trigonal PaScMnO$_{6}$ (P312) by r2SCAN+U => electrons per atom (filled shells, Mn 3d) 4.8, band centre from the valence band top (filled shells, Mn 3d) -3.78 eV, electrons per atom (filled shells, Sc 3d) 1.2, band centre from the valence band top (filled shells, Sc 3d) -2.68 eV, electrons per atom (filled shells, Pa 6d) 1.5, band centre from the valence band top (filled shells, Pa 6d) -3.22 eV
Na2FeU2(C2O4)6·4H2O (No. 2) by r2SCAN+U => electrons per atom (filled shells, Fe 3d) 6.1, band centre from the valence band top (filled shells, Fe 3d) -3.21 eV, electrons per atom (filled shells, U 6d) 1.4, band centre from the valence band top (filled shells, U 6d) -6.22 eV, electrons per atom (filled shells, U 5f) 2.6, band centre from the valence band top (filled shells, U 5f) -1.25 eV
orthorhombic HgLaKSe$_{3}$ (Cmcm) by r2SCAN+rVV10 => electrons per atom (filled shells, K 3p) 6.0, band centre from the valence band top (filled shells, K 3p) -13.27 eV, electrons per atom (filled shells, La 5d) 1.8, electrons per atom (filled shells, La 4f) 0.2, band centre from the valence band top (filled shells, La 4f) -0.81 eV, electrons per atom (filled shells, Hg 5d) 9.9
monoclinic RbGd(SO$_{4}$)$_{2}$·H$_{2}$O (P2$_{1}$/c) by r²SCAN => electrons per atom (filled shells, Rb 4p) 6.0, band centre from the valence band top (filled shells, Rb 4p) -7.96 eV, electrons per atom (filled shells, Gd 5d) 1.1, band centre from the valence band top (filled shells, Gd 5d) -4.02 eV, electrons per atom (filled shells, Gd 4f) 7.1, band centre from the valence band top (filled shells, Gd 4f) -2.50 eV
Rb2Ce2Se5 (Cmce) by r2SCAN+rVV10 => electrons per atom (filled shells, Rb 4p) 6.0, band centre from the valence band top (filled shells, Rb 4p) -10.70 eV, electrons per atom (filled shells, Ce 5d) 2.1, electrons per atom (filled shells, Ce 4f) 1.1, band centre from the valence band top (filled shells, Ce 4f) -0.92 eV, electrons per atom (filled shells, Se 4p) 4.6
hexagonal BiPdBa (P$\bar{6}$m2) by r2SCAN+rVV10 => electrons per atom (filled shells, Ba 5p) 6.0, band centre from the Fermi level (filled shells, Ba 5p) -13.42 eV, electrons per atom (filled shells, Pd 4d) 9.5, band centre from the Fermi level (filled shells, Pd 4d) -2.42 eV, electrons per atom (filled shells, Bi 6s) 1.8, band centre from the Fermi level (filled shells, Bi 6s) -10.51 eV
cubic PdIrHfSc (F$\bar{4}$3m) by r²SCAN => electrons per atom (filled shells, Sc 3d) 1.8, band centre from the Fermi level (filled shells, Sc 3d) -2.98 eV, electrons per atom (filled shells, Hf 5d) 2.9, band centre from the Fermi level (filled shells, Hf 5d) -3.23 eV, electrons per atom (filled shells, Ir 5d) 8.0, band centre from the Fermi level (filled shells, Ir 5d) -3.39 eV
tetragonal InPt$_{9}$Pd$_{2}$ (P4/mmm) by r²SCAN => electrons per atom (filled shells, Pd 4d) 9.3, band centre from the Fermi level (filled shells, Pd 4d) -2.75 eV, electrons per atom (filled shells, Pt 5d) 8.9, band centre from the Fermi level (filled shells, Pt 5d) -3.25 eV, electrons per atom (filled shells, In 5s) 1.1, band centre from the Fermi level (filled shells, In 5s) -7.10 eV